Simulation summary

formula & space group & theory & remark & result & observed \\
\hline
melt-quenched amorphous Ta0.92Nb0.08O2.5 & - & r2SCAN+rVV10 & a learned potential made the glass & mass density (ρ) 7.08 g cm⁻³ & - \\
amorphous Zr oxynitride with 45% N & - & r2SCAN+rVV10 & a learned potential made the glass & mass density (ρ) 5.644 g cm⁻³; Young's modulus of elasticity 155 GPa; mean coordination of the cations 6.05; mean bond length 2.164 Å; per-atom formation energy -2.71 eV per atom & - \\
CaMnO(AsO4) & C2/c, #15 & r2SCAN & - & calculated density 4.34 g cm⁻³; energy above the convex hull of competing phases -10 meV atom⁻¹; cohesive energy per atom 5.02 eV per atom & - \\
Rb2Ta3Br9 & C2/m, #12 & r2SCAN & - & calculated density 5.31 g cm⁻³; energy above the convex hull of competing phases -20 meV atom⁻¹; cohesive energy per atom 4.00 eV per atom & - \\
HfNb2Mo & F-43m, #216 & r2SCAN & - & calculated density 10.58 g cm⁻³; energy above the convex hull of competing phases 117 meV atom⁻¹; cohesive energy per atom 6.17 eV per atom; density of states at the Fermi level 1.40 per eV per atom & - \\
ZnOsO4 & Cmmm & r2SCAN & - & calculated density 8.22 g cm⁻³; energy above the convex hull of competing phases 14 meV atom⁻¹; cohesive energy per atom 4.74 eV per atom & - \\
a-Ir37Ni8Zr55 & - & r2SCAN & a learned potential made the glass & mass density (ρ) 11.061 g cm⁻³; average atomic coordination 12.053; mean bond length 2.997 Å; per-atom formation energy -0.706 eV per atom & - \\
CdAlGeAs3 & Cc, #9 & r2SCAN+rVV10 & - & calculated density 5.01 g cm⁻³; energy above the convex hull of competing phases 18 meV atom⁻¹; cohesive energy per atom 3.33 eV per atom & - \\
melt-quenched amorphous Bi2O3-BaO-PbO (28.2 mol% Bi2O3 and 20.5 mol% PbO, balance BaO) & - & r2SCAN+rVV10 & a learned potential made the glass & mass density (ρ) 6.936 g cm⁻³; Young's modulus of elasticity 33.608 GPa; mean coordination of the cations 4.765; mean bond length 2.461 Å; per-atom formation energy -1.880 eV per atom & - \\
TlZnInI2Br4 & C2, #5 & r2SCAN & - & calculated density 4.972 g cm⁻³; avg. NN distance rNN 2.762 Å; unit cell dimension a 7.124 Å; unit cell dimension b 12.05 Å; lattice parameter c 7.469 Å; β (conventional cell) 93.67 ° & - \\
Zn2S & Pa-3 & HSE06 & - & calculated density 4.62 g cm⁻³; energy above the convex hull of competing phases 539 meV atom⁻¹ & - \\
Li2Tl2SnTe4 & Fmm2, #42 & r2SCAN+rVV10 & - & calculated density 6.41 g cm⁻³; energy above the convex hull of competing phases 19 meV atom⁻¹; cohesive energy per atom 2.95 eV per atom & - \\
Sn2VO4F & P21/c, #14 & r2SCAN+rVV10 & - & calculated density 5.81 g cm⁻³; energy above the convex hull of competing phases 50 meV atom⁻¹; cohesive energy per atom 5.20 eV per atom & - \\
zincblende BePo & - & r2SCAN & - & calculated density 7.16 g cm⁻³; energy above the convex hull of competing phases -115 meV atom⁻¹; cohesive energy per atom 3.11 eV per atom & density = 7.3 g/cm³ (sphalerite) \\
Nb4TaW & P2/m, #10 & PBEsol & - & calculated density 11.89 g cm⁻³; avg. NN distance rNN 2.798 Å; average distance from W to its 8 nearest neighbors 2.802 Å; average distance from Ta to its 8 nearest neighbors 2.802 Å & - \\
Zn2BeSe3 & Imm2 & r2SCAN+rVV10 & - & calculated density 5.08 g cm⁻³; energy above the convex hull of competing phases 13 meV atom⁻¹; cohesive energy per atom 3.41 eV per atom & - \\